RbCu2MoBr8 (space group P-1) / r²SCAN+U+rVV10 / valence-band separation Ev1 − Ev2 within the VBM spin channel 0.01 eV
Pm-3m RuAl(110) on Fd-3m ZnAl2S4(110) / r²SCAN+rVV10 (remark: this method failed a lab check: work of separation) / ideal work of separation 1.59 J/m²
γ-Hf(H2PO4)(PO4)·2H2O / r²SCAN+rVV10 and r²SCAN (remark: signs depend on the cell's orientation) / piezoelectric tensor component e34 0.21 C/m2 / piezoelectric tensor component e36 0.07 C/m2
orthorhombic Ba-Mg compound BaMg6 (space group Pnma) / r2SCAN / number of electrons in occupied 5p states per Ba atom 6.0 / barium 5p band centre (filled states only, Fermi level at zero) -13.96 eV
Cu4TeSe5 (space group Pmmn) / WC / D(E) averaged from about 0.4 eV below to about 0.4 eV above EF 0.582 states/eV per atom
NiAs-type TiSb (space group P63/mmc), double counting: fixed, bands: r2scan, kelvin: 600 / r²SCAN+DMFT at 600 K with a fixed double counting, paramagnetic / calculated paramagnetic-phase band gap from dynamical mean-field theory 0.0 eV / DMFT quasiparticle mass enhancement m*/mb 1.30
BaCu2SnSeS3 (space group P1), (010) surface, ending in half a plane of Ba over S, from the bulk band edges / r²SCAN+rVV10 / surface ionization potential 3.5 eV
monoclinic thallium lead bromide Tl2Pb3Br8 (space group C2/m) / r²SCAN+rVV10 / number of electrons in occupied 4p states per Br atom 5.4 / Br 4p-band center vs. VBM (occupied states) -1.79 eV
film of LaOBr(001) [P4/nmm] on BaCu2O2(001) [I41/amd] / r²SCAN+rVV10 with HSE06 band edges / valence band offset ΔEv (positive if lower in BaCu2O2) -3.17 eV / conduction band offset ΔEc (positive if lower in BaCu2O2) -0.730 eV
cubic ordered Mg0.25Hg0.75Te (space group P-43m) / HSE06 + SOC / intrinsic thermopower at 300 K -626 μV K⁻¹ / intrinsic thermopower at 600 K -302 μV K⁻¹ / intrinsic thermopower at 900 K -197 μV K⁻¹
orthorhombic FeMgSiO4 (space group Pnma) / r²SCAN+U / C44 52.4 GPa / C55 76.9 GPa / C66 62.3 GPa
orthorhombic La-Al compound LaAl4 (space group Imma) / r2SCAN / unscreened intraband plasma energy 4.03 eV / lowest bare plasma energy over all polarisations 3.06 eV / energy of the lowest-lying plasmon 13.80 eV / quasi-static Q_LSPR (−ε1/ε2) at 633 nm 0.30 / solar absorptance of an opaque sample 31 % / visible transmittance T_vis at a film thickness of 10 nm 12 %